DFT results

Calculations on NaBH4 (space group P42/nmc) with PBE+D3 yield a volume of the unit cell of 103.4 Å³ and a number of formula units Z of 2.
Calculations on Au4InSb (gold indium antimonide) (space group P2/c) with r²SCAN yield a volume of the unit cell (12 atoms) of 256.9 Å³ and a volume per atom of 21.41 Å³.
With HISS, we obtain for FeSeO4 (space group Cmcm) (remark: not the ground state; doubtful: it relaxed to a cell whose proportions differ from the given one's by over 8%) a volume of the unit cell (Z = 4) of 268.1 Å³.
With GFN1-xTB (tight binding), we obtain for SiGe (space group Amm2) a volume of the unit cell (16 atoms) of 369.1 Å³.
Calculations on the Sc-Hf-Ru-Co compound ScHfRuCo (space group P4mm) with GGA-PBEsol yield a volume of the unit cell of 62.38 Å³ and a number of atoms in the cell of 4.
Calculations on CrSbCo2O6 (space group Cmcm) with PBE+U yield a volume of the unit cell of 543.2 Å³ and a number of atoms in the cell of 40.
Calculations on CaZr(BO3)2 (space group R-3) with r²SCAN yield a volume of the unit cell (hexagonal axes) of 340.5 Å³, a number of atoms in the cell of 30 and a volume per atom of 11.35 Å³.
With r2SCAN+rVV10, we obtain for Bi3Sb2 (space group Cm) a volume of the unit cell (20 atoms) of 673.4 Å³ and a volume per atom of 33.67 Å³.
With r2SCAN+D4, we obtain for GeS (space group P4/nmm) a volume of the unit cell (Z = 2) of 86.44 Å³.
Calculations on Hg5SSe2Te2 (space group R3m) with GGA-PBE yield a volume of the unit cell (hexagonal axes) of 972.5 Å³ and a number of formula units Z of 3.
Calculations on Zr2IClBr4 (space group Amm2) with vdW-DF2 yield a volume of the unit cell of 548.1 Å³ and a number of formula units Z of 2.
With r2SCAN+rVV10, we obtain for RbUOBr4 (space group C2/m) a volume of the unit cell (Z = 2) of 428.5 Å³ and a volume per atom of 30.61 Å³.
Calculations on Sn3Ge3SeS3Te2 (space group Cm) with PET-OMat-S (machine-learned potential) yield a volume of the unit cell (Z = 2) of 639.0 Å³.
With r²SCAN, we obtain for Bi2ScAlO6 (bismuth scandium aluminum oxide) (space group P4/mmm) a volume of the unit cell of 119.0 Å³ and a number of formula units Z of 1.
Calculations on TbPtSb (space group F-43m) with GGA-PBE yield a volume of the unit cell (12 atoms) of 292.0 Å³.
With r²SCAN, we obtain for GeO2 (space group I41/amd) a volume of the unit cell (12 atoms) of 124.6 Å³ and a volume per atom of 10.39 Å³.
With GGA-PBE, we obtain for La2MoFePb2 (space group P-4m2) a volume of the unit cell of 159.6 Å³ and a number of atoms in the cell of 6.
With PET-OMAD-S (machine-learned potential), we obtain for TaPt (space group Cmcm) a volume of the unit cell of 129.8 Å³ and a number of formula units Z of 4.
Calculations on ThOHCl (space group R-3m) with rVV10 yield a volume of the unit cell (hexagonal axes) of 409.2 Å³ and a number of atoms in the cell of 24.
Calculations on MnIrSn (space group F-43m) with TM yield a volume of the unit cell of 225.4 Å³ and a number of formula units Z of 4.
With r²SCAN, we obtain for CsLiSO4 (space group F-43m) a volume of the unit cell of 475.6 Å³ and a number of formula units Z of 4.
With HSE06, we obtain for Ba2SrZn (space group P4mm) a volume of the unit cell of 192.3 Å³, a number of atoms in the cell of 4 and a volume per atom of 48.07 Å³.
Calculations on ThNi2 (space group Fd-3m) with LDA yield a volume of the unit cell (24 atoms) of 366.4 Å³ and a volume per atom of 15.26 Å³.
With r²SCAN, we obtain for CaMn6GaGe5 (calcium manganese gallium germanide) (space group P-6m2) a volume of the unit cell of 204.5 Å³ and a number of atoms in the cell of 13.
With r²SCAN, we obtain for Be11Si7O22N2 (space group P1) a volume of the unit cell (42 atoms) of 376.7 Å³.
Calculations on the Ba-Au-Ga compound BaAu4Ga4 (space group P42/nmc) with r²SCAN yield a volume of the unit cell (18 atoms) of 374.9 Å³.
Calculations on the Mn-Fe-Ni compound Mn5Fe2Ni3 (space group P4/mmm) with PET-OMat-S (machine-learned potential) yield a volume of the unit cell (10 atoms) of 119.8 Å³ and a volume per atom of 11.98 Å³.
Calculations on La2Ti2O5Se (space group P4/mmm) with MACE-MPA-0 (machine-learned potential) yield a volume of the unit cell of 147.5 Å³ and a number of formula units Z of 1.
With r2SCAN+D3(BJ), we obtain for WMoSe3S (space group P3m1) a volume of the unit cell (6 atoms) of 118.9 Å³ and a volume per atom of 19.81 Å³.
Calculations on CdHgZn8Se6Te4 (space group C2) with HSE06 yield a volume of the unit cell of 1061 Å³ and a number of formula units Z of 2.
Calculations on AlIn2GaP3Sb (space group Pm) with HSE06 yield a volume of the unit cell of 200.5 Å³, a number of formula units Z of 1 and a volume per atom of 25.06 Å³.
Calculations on the Ta-Mo-W compound TaMoW2 (space group P2/m) with r2SCAN+SOC yield a volume of the unit cell (Z = 1) of 65.03 Å³ and a volume per atom of 16.26 Å³.